Simulation summary

BeAg2SiTe4 (I-4) / GGA-PBEsol / lowest optical-branch frequency at the BZ center (negative for an imaginary mode): 31.84 1/cm